## wurtz-stannite Cu2ZnSiS4
HSEsol results
unit-cell volume: 283.2 Å³
number of atoms in the cell: 16

## SrNi2As2 (space group I4/mmm, #139)
DFT-r2SCAN results
unit-cell volume (10 atoms): 181.3 Å³

## NiCu2Ag2 (space group Cm)
DFT-PBEsol results
unit-cell volume (10 atoms): 132.7 Å³
volume per atom: 13.27 Å³

## BSeF (space group R3m, #160)
PET-MAD-S 1.6+D3(BJ) (machine-learned potential) results
unit-cell volume (hexagonal axes): 141.1 Å³
number of formula units Z: 3

## KCO2H (space group Cmcm, #63)
DFT-HSE06 results
unit-cell volume: 286.5 Å³
number of atoms in the cell: 20

## BaSr4O5 (space group R-3m, #166)
r²SCAN+rVV10 results
unit-cell volume (hexagonal axes): 531.9 Å³
number of atoms in the cell: 30

## FeRh2Ge (space group I4/mmm, #139)
DFT-r2SCAN results
unit-cell volume (Z = 2): 107.8 Å³

## AgCuHgSnSe4 (space group Ama2)
DFT-r2SCAN results
unit-cell volume: 847.3 Å³
number of formula units Z: 4

## TlGaSe2 (space group I4/mcm, #140)
r²SCAN+rVV10 results
unit-cell volume (Z = 4): 413.4 Å³

## γ′-Pt3Al
CHGNet 0.3.0 (machine-learned potential) results
unit-cell volume (4 atoms): 60.46 Å³
volume per atom: 15.12 Å³

## Au4NI (space group I-4m2, #119)
DFT-PBEsol results
unit-cell volume: 229.4 Å³
number of formula units Z: 2

## Ag2Al3 (space group I4/mmm, #139)
r²SCAN+SOC results
unit-cell volume: 167.6 Å³
number of atoms in the cell: 10